Computed values

- Al2Ga2As3Sb [Cmm2, #35]: PET-OMAD-S (machine-learned potential) unit cell volume 388.4 Å³, number of formula units Z 2, volume per atom 24.27 Å³
- AgAu2Mn [I-4m2, #119]: DFT (r2SCAN) unit cell volume 135.1 Å³, number of formula units Z 2
- Ni2PtFe [I-4m2, #119]: PET-OMat-S (machine-learned potential) unit cell volume (8 atoms) 98.44 Å³
- WBaO3 [Pm-3m, #221]: PET-OMat-S (machine-learned potential) unit cell volume (Z = 1) 72.81 Å³, volume per atom 14.56 Å³
- AlRbTe2 [C2/c, #15]: DFT (r2SCAN) unit cell volume (Z = 4) 630.3 Å³
- Si2GeSn [P-4m2]: DFT (PBE) unit cell volume 99.59 Å³, number of atoms in the cell 4, volume per atom 24.90 Å³
- As2GeO5 [Cmc21, #36]: MACE-MPA-0 (machine-learned potential) unit cell volume (Z = 4) 522.9 Å³, volume per atom 16.34 Å³
- La4In3Te [Pm-3m]: DFT (r2SCAN) unit cell volume 285.5 Å³, number of formula units Z 1, volume per atom 35.69 Å³